When NaSnF2Br (P21/m) is calculated with LDA, the volume of the conventional unit cell is 192.9 Å³ and the number of formula units Z is 2. When orthorhombic WTiNb2C4 (No. 25) is calculated with SevenNet-0 (machine-learned potential), the volume of the conventional unit cell (Z = 1) is 89.21 Å³. When orthorhombic Fe2PtNiSi4 (No. 38) is calculated with PET-OMat-S (machine-learned potential), the volume of the conventional unit cell (16 atoms) is 198.0 Å³. When Na2MnSnSe4 (I-4) is calculated with PBEsol, the volume of the conventional unit cell is 449.6 Å³ and the number of formula units Z is 2. When orthorhombic Zr3N2O3 (No. 36) is calculated with MACE-MPA-0 (machine-learned potential), the volume of the conventional unit cell (32 atoms) is 473.7 Å³ and the volume per atom is 14.80 Å³. We ran PBE on tetragonal Na5CoSO2 (No. 123) and found that its volume of the conventional unit cell (9 atoms) is 172.1 Å³. When θ-CuAl2 (I4/mcm) is calculated with r2SCAN, the volume of the conventional unit cell is 172.8 Å³ and the number of formula units Z is 4. When tetragonal ThCu2Si2 (No. 139) is calculated with r2SCAN, the volume of the conventional unit cell is 165.3 Å³ and the number of atoms in the cell is 10. When tetragonal HfTiSi (No. 139) is calculated with HSE06, the volume of the conventional unit cell is 205.0 Å³, the number of formula units Z is 4 and the volume per atom is 17.08 Å³. When monoclinic Zr2Al2C3 (No. 12) is calculated with r2SCAN, the volume of the conventional unit cell is 181.9 Å³ and the number of atoms in the cell is 14. When monoclinic Y4Sc2InGaN8 (No. 6) is calculated with PBE, the volume of the conventional unit cell is 209.7 Å³ and the number of atoms in the cell is 16. We ran r2SCAN on orthorhombic CaCu5Ga7 (No. 44) and found that its volume of the conventional unit cell is 385.6 Å³ and its number of atoms in the cell is 26.